Calculated properties

We ran r2SCAN+rVV10 on NiMgBr6 (Pnn2) and found that its cell volume V is 412.5 Å³ and its number of formula units Z is 2.
We ran HSE06+D3 on Kr (Fm-3m) and found that its volume of the unit cell is 223.6 Å³ and its number of atoms in the cell is 4.
When platinum tetrafluoride (PtF4) (Fdd2) is calculated with r²SCAN, the cell volume is 510.0 Å³ and the number of atoms in the cell is 40.
We ran PBEsol on W3GeSi5 (Cm) and found that its cell volume is 246.0 Å³ and its number of atoms in the cell is 18.
When SnMn2KBr8 (P-3) is calculated with r2SCAN+U+rVV10, the cell volume V is 382.8 Å³ and the number of formula units Z is 1.
We ran PBE on AlNiMnTa (F-43m) and found that its unit-cell volume is 214.3 Å³ and its number of formula units Z is 4.
When Zr4TiGa (P4/mmm) is calculated with HISS, the cell volume (6 atoms) is 126.2 Å³ and the volume per atom is 21.03 Å³.
When Al3Ru2Ni (P4/mmm) is calculated with r²SCAN, the conventional cell volume (Z = 1) is 76.92 Å³ and the volume per atom is 12.82 Å³.
We ran r2SCAN+U on CrGaCs2F6 (Fm-3m) and found that its volume of the conventional unit cell (40 atoms) is 716.4 Å³ and its volume per atom is 17.91 Å³.
We ran r2SCAN+rVV10 on Mo3Sb5Te2 (I4/mmm) and found that its cell volume is 884.8 Å³ and its number of atoms in the cell is 40.
We ran PET-MAD-S 1.6 (machine-learned potential) on SnAl (P6_3/mmc) and found that its unit-cell volume is 93.51 Å³ and its number of formula units Z is 2.
When AlGaIn2Se4 (C2) is calculated with PBEsol, the unit cell volume is 429.1 Å³ and the number of formula units Z is 2.